Simulation summary

| crystal | symmetry | functional | result |
|---|---|---|---|
| NaVO3 | Pbcn | r2SCAN meta-GGA | conventional cell volume 558.4 Å³; number of formula units Z 8 |
| IrTeI | P3m1 | rev-vdW-DF2 | unit cell volume 82.50 Å³; number of atoms in the cell 3; volume per atom 27.50 Å³ |
| ZnCsP | P6_3/mmc | PET-OMat-S (machine-learned potential) | volume of the conventional unit cell 175.1 Å³; number of formula units Z 2 |
| Zr5Co4Ni | P4/mmm | r2SCAN meta-GGA | unit cell volume (10 atoms) 164.9 Å³; volume per atom 16.49 Å³ |
| antiperovskite InCo3N | - | r2SCAN+rVV10 | volume of the conventional unit cell 55.30 Å³; number of formula units Z 1; volume per atom 11.06 Å³ |
| ScGeO | P4/nmm | HSE06 hybrid DFT | volume of the unit cell (6 atoms) 85.47 Å³ |
| molybdenum oxytribromide (MoOBr3) | P2_1/c | r2SCAN+U+rVV10 | volume of the conventional unit cell (20 atoms) 509.0 Å³ |
| SnAu2BaS4 | C222_1 | r2SCAN+rVV10 | volume of the conventional unit cell (32 atoms) 807.7 Å³ |